Y4Rh2InGe4 (space group C2/m, #12) | r²SCAN | unit-cell volume: 451.0 Å³ | number of formula units Z: 2 | volume per atom: 20.50 Å³
Mg2HfBiO6 (space group R3, #146) | r²SCAN | unit-cell volume (hexagonal axes): 357.6 Å³ | number of atoms in the cell: 30
Ba2AgMg4Al3 (space group P-4m2, #115) | GGA-PBEsol | unit-cell volume: 266.6 Å³ | number of atoms in the cell: 10 | volume per atom: 26.66 Å³
FeMnAl2 (space group P4/mmm) | r²SCAN (remark: doubtful: it relaxed to a cell whose proportions differ from the given one's by over 8%) | unit-cell volume: 53.19 Å³ | number of atoms in the cell: 4